Pt₂AlO₆ (No. 58) was studied in r2SCAN meta-GGA, where its avg. Bader vol. (Pt) equals 12.2 Å³, its avg. Bader vol. (Al) equals 3.1 Å³ and its avg. Bader vol. (O) equals 11.0 Å³.
TmHBrCl (No. 186) was studied in r²SCAN+rVV10, where its avg. Bader vol. (Tm) equals 13.3 Å³, its avg. Bader vol. (H) equals 6.8 Å³, its avg. Bader vol. (Br) equals 31.4 Å³ and its avg. Bader vol. (Cl) equals 27.9 Å³.
InAsO4·H2O (P-1) was studied in r2SCAN meta-GGA, where its avg. Bader vol. (In) equals 11.6 Å³, its avg. Bader vol. (H) equals 1.6 Å³, its avg. Bader vol. (As) equals 7.7 Å³ and its avg. Bader vol. (O) equals 15.3 Å³.
Within r2SCAN meta-GGA, HfZrTiNi₂Pd₂As₄ (No. 6) is found to have an avg. Bader vol. (Hf) of 13.4 Å³, an avg. Bader vol. (Zr) of 14.0 Å³, an avg. Bader vol. (Ti) of 10.6 Å³, an avg. Bader vol. (Ni) of 12.7 Å³, an avg. Bader vol. (Pd) of 18.3 Å³ and an avg. Bader vol. (As) of 20.8 Å³.
Within r2SCAN meta-GGA, LaMgAuAl₂ (No. 44) is found to have an avg. Bader vol. (La) of 24.0 Å³, an avg. Bader vol. (Mg) of 6.7 Å³, an avg. Bader vol. (Au) of 37.3 Å³ and an avg. Bader vol. (Al) of 21.3 Å³.
Within r2SCAN meta-GGA, MgCrB₄ (No. 191) is found to have an avg. Bader vol. (Mg) of 4.9 Å³, an avg. Bader vol. (Cr) of 8.5 Å³ and an avg. Bader vol. (B) of 9.7 Å³.
Within r²SCAN+rVV10, Cu2PS5 (P1) is found to have an avg. Bader vol. (Cu) of 13.7 Å³, an avg. Bader vol. (P) of 10.4 Å³ and an avg. Bader vol. (S) of 24.6 Å³.
Within r2SCAN meta-GGA, Tm₃Cu₄Ge₄ (No. 71) is found to have an avg. Bader vol. (Tm) of 15.1 Å³, an avg. Bader vol. (Cu) of 14.2 Å³ and an avg. Bader vol. (Ge) of 20.9 Å³.
K2Ag2US4 (C2/m) was studied in r2SCAN meta-GGA, where its avg. Bader vol. (K) equals 20.8 Å³, its avg. Bader vol. (Ag) equals 19.3 Å³, its avg. Bader vol. (U) equals 19.8 Å³ and its avg. Bader vol. (S) equals 29.5 Å³.
BaPdBiSb (Cmcm) was studied in r²SCAN+rVV10, where its avg. Bader vol. (Ba) equals 28.3 Å³, its avg. Bader vol. (Pd) equals 23.4 Å³, its avg. Bader vol. (Bi) equals 28.8 Å³ and its avg. Bader vol. (Sb) equals 36.3 Å³.
Within r²SCAN+U, K₁₇Fe₅O₁₆ (No. 8) is found to have an avg. Bader vol. (K) of 20.6 Å³, an avg. Bader vol. (Fe) of 9.8 Å³ and an avg. Bader vol. (O) of 18.8 Å³.
ordered K₀.₅Li₁.₅O (No. 14) was studied in r2SCAN meta-GGA, where its avg. Bader vol. (K) equals 19.8 Å³, its avg. Bader vol. (Li) equals 3.0 Å³ and its avg. Bader vol. (O) equals 19.9 Å³.